monoclinic ClH2O2Tb [#11] / r2SCAN meta-GGA / effective hole mass for density of states calculations 2.2 m₀ / valence band effective density of states Nv at 300 K 8.2e+19 per cm³ / splitting of the top two valence bands 0.09 eV
C4H14Cl2NO8Sm [P21] / r2SCAN+rVV10 / effective hole mass for density of states calculations 10 m₀ / valence band effective density of states Nv at 300 K 7.9e+20 per cm³ / splitting of the top two valence bands 0.00 eV
monoclinic HgK2N2O6 [#12] / r2SCAN meta-GGA / effective hole mass for density of states calculations 7.6 m₀ / valence band effective density of states Nv at 300 K 5.3e+20 per cm³ / splitting of the top two valence bands 0.27 eV
monoclinic Al2GaTe3 [#12] / r2SCAN+rVV10 / effective hole mass for density of states calculations 1.4 m₀ / valence band effective density of states Nv at 300 K 4.1e+19 per cm³ / splitting of the top two valence bands 0.04 eV
monoclinic LiNaPbSe2 [#12] / r2SCAN+rVV10 / effective hole mass for density of states calculations 2.6 m₀ / valence band effective density of states Nv at 300 K 1e+20 per cm³ / splitting of the top two valence bands 0.19 eV
orthorhombic GeHSe [#71] / r2SCAN+rVV10 / effective hole mass for density of states calculations 0.64 m₀ / valence band effective density of states Nv at 300 K 1.3e+19 per cm³ / splitting of the top two valence bands 0.99 eV
triclinic AsS4Y [#2] / r2SCAN+rVV10 / effective hole mass for density of states calculations 3.6 m₀ / valence band effective density of states Nv at 300 K 1.7e+20 per cm³ / splitting of the top two valence bands 0.11 eV
monoclinic CsHSn [#11] / r2SCAN+rVV10 / effective hole mass for density of states calculations 1.7 m₀ / valence band effective density of states Nv at 300 K 5.5e+19 per cm³ / splitting of the top two valence bands 0.53 eV
TlFe2PdCl8 [C2/m] / r2SCAN+U+rVV10 / effective hole mass for density of states calculations 2.8 m₀ / valence band effective density of states Nv at 300 K 1.2e+20 per cm³ / ΔE to next VB (same spin) 0.40 eV
monoclinic BrCl4Cu [#15] / r2SCAN+rVV10 / effective hole mass for density of states calculations 5.3 m₀ / valence band effective density of states Nv at 300 K 3.1e+20 per cm³ / ΔE to next VB (same spin) 0.00 eV
triclinic C17H11LaO11 [#2] / r2SCAN+rVV10 / effective hole mass for density of states calculations 11 m₀ / valence band effective density of states Nv at 300 K 8.9e+20 per cm³ / splitting of the top two valence bands 0.00 eV
monoclinic NiO4Te [#10] / r2SCAN+U+rVV10 / effective hole mass for density of states calculations 8.1 m₀ / valence band effective density of states Nv at 300 K 5.8e+20 per cm³ / ΔE to next VB (same spin) 0.38 eV